{"formula": "AgBi3Te3S2", "sg": "R3m, rhombohedral", "xc": "DFT (PBE)", "mass density [g cm⁻³]": 6.93, "E_hull (compound itself excluded from the hull) [meV per atom]": 25, "cohesive energy [eV per atom]": 2.85}
{"formula": "thallous chloride", "sg": "Immm, orthorhombic", "xc": "r2SCAN+rVV10", "mass density [g cm⁻³]": 6.98, "cohesive energy [eV per atom]": 3.03, "measured": "TlCl (Pm-3m): density = 7 g/cm³ (288 to 298 K), cohesive energy = 117.5 kcal/mol (298 K)"}